| Compound | Space group | Method | Result | experiment |
|---|---|---|---|---|
| orthopyroxene ZnSiO3 | - | HSE06 | calculated minimum vertical gap between the valence and conduction bands 5.54 eV; calculated E_gap with SO coupling 5.54 eV | - |
| C2H14N2O6P2 | P21/c | HSE06 | calculated minimum vertical gap between the valence and conduction bands 7.90 eV; calculated E_gap with SO coupling 7.90 eV | - |
| Sr2NF | R-3m | r2SCAN | calculated minimum vertical gap between the valence and conduction bands 2.06 eV | - |
| Al4CO4 | Cmc21 | HSE06 | calculated minimum vertical gap between the valence and conduction bands 5.31 eV | - |
| Rb2AgVS4 | Fddd | r2SCAN | calculated minimum vertical gap between the valence and conduction bands 1.70 eV | - |
| SbSiSe4 | C2/m | r2SCAN+rVV10 | calculated minimum vertical gap between the valence and conduction bands 1.01 eV | - |
| Cs2CeI2Br4 | I4/mmm | HSE06 | calculated minimum vertical gap between the valence and conduction bands 2.21 eV; calculated E_gap with SO coupling 1.73 eV; calculated direct gap Eg,dir with spin-orbit coupling included 1.92 eV | - |
| Ag5ScF8 | C2 | HSE06 | calculated minimum vertical gap between the valence and conduction bands 2.85 eV; calculated E_gap with SO coupling 2.72 eV | - |
| LaZn2PN4 | I-42m | HSE06 | calculated minimum vertical gap between the valence and conduction bands 3.75 eV; calculated E_gap with SO coupling 3.21 eV | - |
| rock-salt PbSe | Fm-3m | rev-vdW-DF2 | calculated minimum vertical gap between the valence and conduction bands 0.33 eV | smallest direct gap = 0.29 eV (rocksalt, 300 K) |
| RbMgH2F | P4/mmm | HSE06 | calculated minimum vertical gap between the valence and conduction bands 5.12 eV; calculated E_gap with SO coupling 3.85 eV | - |
| Rb2NpNbO6 | Fm-3m | HSE06 | calculated minimum vertical gap between the valence and conduction bands 2.53 eV | - |